First-principles data

Within r²SCAN+D3(BJ), Au2Bi2O4Se2Zr (I4/mmm) (remark: doubtful: two programs disagree under rev-vdW-DF2) is found to have an electron effective mass of 0.32 m0.